Simulation summary

1. wurtzite-kesterite Ag₂ZnSiS₄: DFT-r2SCAN band center ε_3p − E_VBM of occupied S states -3.07 eV